Computed values

Compound	Symmetry	observed	Theory	Result
YPd2Tl	Fm-3m	-	r²SCAN	shear modulus 30 GPa; Young's modulus 83 GPa
Cd2O7PV	P21, #4	-	r2SCAN+U	shear modulus 27 GPa; Young's modulus 70 GPa
Cu3MgBr5	P1	-	r2SCAN+rVV10	shear modulus 10 GPa; Young's modulus 27 GPa
B2HfRh2	Cc, #9	-	r²SCAN	shear modulus 131 GPa; Young's modulus 334 GPa
F6GeLi2	P321, #150	-	r²SCAN	shear modulus 28 GPa; Young's modulus 71 GPa
MoFeB3	Cmcm	-	r²SCAN	shear modulus 188 GPa; Young's modulus 463 GPa
IrPSe	Pca21, #29	-	r²SCAN	shear modulus 122 GPa; Young's modulus 299 GPa
CsSnF5	C2/m	-	r²SCAN	shear modulus 14 GPa; Young's modulus 36 GPa
B2 TcV	-	-	r²SCAN	shear modulus 137 GPa; Young's modulus 352 GPa
Ba2MoO6Sr	P21/c, #14	-	r²SCAN	shear modulus 37 GPa; Young's modulus 100 GPa
O4SiZr	I41/amd, #141	shear modulus 109 GPa (zircon, single crystal, 298 K, isotropic average, nonmetamict), Young's modulus 230 GPa (zircon, 298 K)	r²SCAN	shear modulus 106 GPa; Young's modulus 276 GPa
Al4NiSr	Cmcm, #63	-	r²SCAN	shear modulus 57 GPa; Young's modulus 136 GPa
GaNbO4	P2/c, #13	-	r²SCAN	shear modulus 82.2 GPa; Young's modulus 219 GPa
Bi2Ir	Pbcn, #60	-	r²SCAN	shear modulus 34 GPa; Young's modulus 92 GPa
ZnRh2O4	Fd-3m	-	r²SCAN	shear modulus 63 GPa; Young's modulus 171 GPa
AsAuLi2	F-43m, #216	-	r²SCAN	shear modulus 26 GPa; Young's modulus 68 GPa
C4NVW4	Pmm2, #25	-	r²SCAN	shear modulus 285 GPa; Young's modulus 686 GPa
GdLaSb4	Cmc21, #36	-	r²SCAN	shear modulus 31 GPa; Young's modulus 78 GPa
F6MgNi	R-3, #148	-	r2SCAN+U	shear modulus 40 GPa; Young's modulus 92 GPa
B2Gd3N3	Cmmm, #65	-	r²SCAN	shear modulus 117.8 GPa; Young's modulus 286 GPa
O6ReV	Pc, #7	-	r2SCAN+rVV10	shear modulus 51 GPa; Young's modulus 114 GPa
B3Re6Ta	P63mc, #186	-	r²SCAN	shear modulus 149 GPa; Young's modulus 394 GPa
Be4N4NaY	I4/mcm, #140	-	r2SCAN+rVV10	shear modulus 48 GPa; Young's modulus 125 GPa
Ac2MgO6Sn	P21/c, #14	-	r²SCAN	shear modulus 78 GPa; Young's modulus 197 GPa
B6Co2Y	Immm, #71	-	r²SCAN	shear modulus 151 GPa; Young's modulus 375 GPa
DyPt2In	Fm-3m	-	GGA-PBE	shear modulus 24 GPa; Young's modulus 67 GPa
LaPt2Si2	I4/mmm, #139	-	r²SCAN	shear modulus 42 GPa; Young's modulus 113 GPa
A15 SiV3	-	-	r²SCAN	shear modulus 86 GPa
AsRbSr	Pnma, #62	-	r2SCAN+rVV10	shear modulus 13.3 GPa; Young's modulus 34.1 GPa
OsPTcV	I-4, #82	-	r²SCAN	shear modulus 88.9 GPa; Young's modulus 242 GPa
Cl6Lu2Rb	Fm-3m, #225	-	r²SCAN	shear modulus 19 GPa; Young's modulus 49 GPa
EuPb3	Pm-3m, #221	-	r2SCAN+rVV10	shear modulus 25.6 GPa; Young's modulus 65 GPa